Computed values

Formula; Symmetry; System; Theory; Remark; Result
tetragonal Ti5Si4(001) contact on tetragonal CuBS2(103); -; -; r2SCAN+rVV10 with HSE06 band edges; this method failed a lab check: a barrier's change between two metals on one substrate; "electron Schottky barrier 1.20 eV; hole Schottky barrier 1.54 eV"
GaAl3N4; Pm; O on N's site, site 1a at 0.88 0 0.34, in the growth that favours it most; r2SCAN with HSE06 band edges; -; "E_f(q = +1, E_F = E_VBM) -2.02 eV; E_f(q = -1, E_F = E_VBM) 6.75 eV"
thallium scandium molybdenum oxide TlScMo2O8; #164; -; r2SCAN meta-GGA; -; CBM effective mass 1.50 m_0
PbCrO(BO3); #62; -; r2SCAN+U; -; "E_hull 0.0 meV per atom; ρ 6.49 g/cm3; formation energy with SOC -2.211 eV atom⁻¹"
Hg2Ge2As3P; #5; -; r2SCAN+rVV10; -; DOS at the Fermi level (SOC included) 0.002 per eV per atom
hafnium titanium sulfide Hf2TiS4; #12; -; r2SCAN meta-GGA; -; "Ti–S nearest-neighbor distance 2.49 angstrom; Hf–S nearest-neighbor distance 2.53 angstrom"
La4Pt5Au2 intermetallic; #10; -; r2SCAN meta-GGA; -; "Au 5d electron count per atom (filled states) 9.6; Au 5d-band center vs. E_F (occupied states) -5.00 eV"
tantalum telluride TaTe2; #166; -; r2SCAN+rVV10; -; "Ta 5d contribution to N(E_F) in states per eV per Ta atom 1.35; Te 5s contribution to N(E_F) in states per eV per Te atom 0.009; Te 5p contribution to N(E_F) in states per eV per Te atom 0.23"
Zn4AlGa3O10; Fmm2; -; DFT (PBEsol); -; min. optical phonon freq. at Γ (imag. as negative) -255.1 1/cm
thallium tin selenide Tl4SnSe3; #140; -; HSE06 hybrid DFT; -; theoretical energy gap 0.00 eV
RuZnSn intermetallic; #139; -; r2SCAN meta-GGA; -; magnetic moment per atom 0.00 μ_B/atom
barium ruthenium cobalt oxide Ba2RuCoO6; #12; using the Sr2RuCoO6 cell parameters; HSE06 hybrid DFT; doubtful; theoretical energy gap 1.25 eV
Co3Rh3Pt2; Pmmm; -; r2SCAN meta-GGA; -; "avg. Bader vol. (Co) 10.2 Å^3; avg. Bader vol. (Rh) 14.3 Å^3; avg. Bader vol. (Pt) 16.8 Å^3"
barium niobium oxide Ba2Nb5O9; #123; spin-orbit: if heavy; phonons alone in r2SCAN, at 300 K; -; "phonon-limited electrical resistivity at 300 K (r2SCAN, including any spin-orbit correction) 23.68 micro-ohm cm; r2SCAN electron mean free path at 300 K, including any spin-orbit correction 14.2 nm"
Li4FeN2; P-1; -; r2SCAN meta-GGA; -; ΔE to next VB (same spin) 0.05 eV
yttrium nickel germanide YNi2Ge; #194; (10-10) face, film 10.5 angstroms in thickness; r2SCAN meta-GGA; -; WF 3.39 eV